Simulation summary

According to PBE, cubic Er₃Ni₆Al₂ [Im-3m] has a unit-cell volume (Z = 4) of 693.0 Å³ and a volume per atom of 15.75 Å³.
According to PBEsol, Fe3PtN [Pm-3m] has a unit-cell volume (5 atoms) of 54.75 Å³ and a volume per atom of 10.95 Å³.
At the PBE level, Mg3CdS4 [P-43m] shows a unit-cell volume of 190.0 Å³ and a number of formula units Z of 1.
At the r2SCAN+rVV10 level, tetragonal HgCdGeS₄ [I-4] shows a unit-cell volume of 325.5 Å³ and a number of atoms in the cell of 14.
According to r2SCAN, hexagonal RuZn₃ [P6₃/mmc] has a unit-cell volume of 107.2 Å³, a number of atoms in the cell of 8 and a volume per atom of 13.40 Å³.
According to HSE06, orthorhombic NaAuS [Cmcm] has a unit-cell volume (12 atoms) of 288.0 Å³.
At the LDA level, orthorhombic CS₂ [Cmce] (remark: doubtful: it relaxed to a cell whose proportions differ from the given one's by over 8%) shows a unit-cell volume (Z = 4) of 263.1 Å³.
According to r2SCAN, YCoIr [Imma] has a unit-cell volume of 201.7 Å³ and a number of formula units Z of 4.
According to GFN1-xTB (tight binding), orthorhombic Al₄P₃As [Amm2] has a unit-cell volume of 342.7 Å³, a number of formula units Z of 2 and a volume per atom of 21.42 Å³.
At the PBEsol level, tetragonal Mn₃Ta₂O₈ [I4₁/a] shows a unit-cell volume of 1215 Å³, a number of atoms in the cell of 104 and a volume per atom of 11.68 Å³.
At the LDA level, D88 Zr₅Si₃ shows a unit-cell volume of 294.2 Å³, a number of atoms in the cell of 16 and a volume per atom of 18.39 Å³.
According to r2SCAN, tetragonal YbMo₂Al₄ [I4/mmm] has a unit-cell volume of 239.1 Å³ and a number of formula units Z of 2.
At the PBEsol level, YZr2B6 [P6/mmm] shows a unit-cell volume (Z = 1) of 95.42 Å³.
At the r2SCAN level, tetragonal Hf₃Au₄ [I4/mmm] shows a unit-cell volume of 264.2 Å³ and a number of formula units Z of 2.
According to r2SCAN, tetragonal Co₂Ni [I4/mmm] has a unit-cell volume of 64.14 Å³ and a number of formula units Z of 2.
At the r2SCAN level, orthorhombic Ag₁₄AlSn [Amm2] shows a unit-cell volume of 562.9 Å³ and a number of formula units Z of 2.